First-principles data

FGe3Sr5 (I4/mcm); r²SCAN; unscreened plasma frequency 1.06 eV; Fermi-surface rms average of vF 1.69 ×10⁵ m/s; bulk resistivity × electron mean free path 81.3 ×10⁻¹⁶ Ω m²; min. plasma freq. 0.93 eV; max. plasma freq. 1.27 eV; ρλ product along the best axis 54.6 ×10⁻¹⁶ Ω m²